{"formula": "monoclinic CClEuO2", "sg": "C2/m", "xc": "DFT-r2SCAN", "electron mass (along b) [m_e]": 6.7, "electron mass (at 3° from a) [m_e]": 7.0}
{"formula": "monoclinic Cs2NpO2Se2", "sg": "C2/m", "xc": "r²SCAN+rVV10", "electron mass (along b) [m_e]": 1.4, "electron mass (along c) [m_e]": 7.7}
{"formula": "trigonal As2O8ScTl3", "sg": "P-3m1", "xc": "DFT-r2SCAN", "electron mass (in the ab plane) [m_e]": 0.47, "electron mass (along c) [m_e]": 0.46}
{"formula": "LiCd4F10", "sg": "C2/m", "xc": "DFT-r2SCAN", "electron mass (along b) [m_e]": 23, "electron mass (along a) [m_e]": 38}
{"formula": "monoclinic NaO2V", "sg": "C2/m", "xc": "r²SCAN+U", "electron mass (at 6° from the normal to the bc plane) [m_e]": 2.1, "electron mass (along b) [m_e]": 2.7, "electron mass (at 6° from c) [m_e]": 8.2}
{"formula": "orthorhombic Cr2O8TcU", "sg": "Cmmm", "xc": "r²SCAN+U", "electron mass (along c) [m_e]": 2.4, "electron mass (along a) [m_e]": 7.3}
{"formula": "BaMg2BiSb", "sg": "P3m1", "xc": "r²SCAN+rVV10", "electron mass (in the ab plane) [m_e]": 0.25, "electron mass (along c) [m_e]": 1.8}
{"formula": "tetragonal CaHMnP", "sg": "P4/nmm", "xc": "DFT-r2SCAN", "electron mass (in the ab plane) [m_e]": 1.5, "electron mass (along c) [m_e]": 1.6}